DFT results

NiCr2PtO6 (space group Cmmm) by DFT (r2SCAN) (remark: another spin order may be lower) => total magnetic moment per formula unit 6.25 μB
As2FeAlS6 (space group No. 160) by DFT-PBEsol (remark: another spin order may be lower) => total magnetic moment per formula unit 2.58 μB